{"compound": "NiTaB3", "space_group": "Cmcm, No. 63", "method": "r2SCAN", "unscreened plasma energy of free electrons [eV]": 3.87, "least unscreened plasma energy over polarisations [eV]": 3.61, "lowest plasmon [eV]": 23.88, "sunlight absorbed by an opaque piece [%]": 43, "daylight through a 10 nm film [%]": 20, "width of hyperbolic range [eV]": 0.00}
{"compound": "Rb2SnTe4", "space_group": "P21/c", "method": "HSEsol", "net moment [μB/atom]": 0.0}
{"compound": "Sn2ScN3", "space_group": "P-3m1, No. 164", "method": "PBEsol", "density of states within about 0.2 eV of the Fermi level [states/eV per atom]": 0.159, "shear modulus (Hill average) [GPa]": 69.37, "Young's modulus (Hill average) [GPa]": 182.2, "elastic constant C11 [GPa]": 265.1, "elastic constant C12 [GPa]": 103.6, "elastic constant C13 [GPa]": 105.5}
{"compound": "Pa2CsS5", "space_group": "Immm, No. 71", "method": "r²SCAN+rVV10", "electrons per atom (filled shells, Cs 5p)": 6.0, "band centre from the Fermi level (filled shells, Cs 5p) [eV]": -8.88, "electrons per atom (filled shells, Pa 6d)": 2.6, "electrons per atom (filled shells, Pa 5f)": 1.7, "band centre from the Fermi level (filled shells, Pa 5f) [eV]": -2.16, "electrons per atom (filled shells, S 3p)": 4.4}
{"compound": "Rh4Ag3CaO12", "space_group": "Im-3, No. 204", "method": "r2SCAN", "wavelength (dip in reflectance) [nm]": 410, "reflectance (dip in reflectance) [%]": 31}
{"compound": "V2PuKO8", "space_group": "C2/m, No. 12", "method": "r²SCAN+U", "mean Bader charge (K) [e]": 0.91, "mean Bader charge (Pu) [e]": 2.75, "mean Bader charge (V) [e]": 2.28, "mean Bader charge (O) [e]": -1.03}
{"compound": "TlSbP2Se6", "space_group": "P21", "system": "Tl vacancy, in the growth that favours it most", "method": "r²SCAN+rVV10 with HSE06 band edges", "remark": "further charges may be stable", "formation energy with Fermi level at valence band top (charge -1) [eV]": 1.09}
{"compound": "RuHBr4", "space_group": "C2/c, No. 15", "method": "r²SCAN+rVV10", "nearest neighbours (H–Br) [Å]": 1.71, "nearest neighbours (Ru–Br) [Å]": 2.48}
{"compound": "MgAs4", "space_group": "P21/c, No. 14", "method": "a learned potential, Reuss's bound at 300 K, on a structure that the potential relaxed and DFT didn't", "Reuss bulk modulus at 300 K by a learned potential [GPa]": 51.4}
{"compound": "ordered LaZn2In0.5Al1.5", "space_group": "P-4m2, No. 115", "method": "r2SCAN", "elastic constant (C11) [GPa]": 132, "elastic constant (C12) [GPa]": 29.5, "elastic constant (C13) [GPa]": 58.8, "elastic constant (C33) [GPa]": 116, "elastic constant (C44) [GPa]": 57.5, "elastic constant (C66) [GPa]": 49.6}
{"compound": "Ni4MnMg", "space_group": "F-43m, No. 216", "method": "r2SCAN", "remark": "metallic, and in good metals electrons carry most of the heat", "bulk over shear modulus": 1.95, "longitudinal sound speed [km/s]": 6.02, "transverse sound speed [km/s]": 3.32, "mean sound speed [km/s]": 3.70, "Debye temperature [K]": 476, "minimum lattice thermal conductivity [W/(m K)]": 1.3}
{"compound": "AuLiF6", "space_group": "R-3, No. 148", "method": "r2SCAN", "volume [Å³/atom]": 12}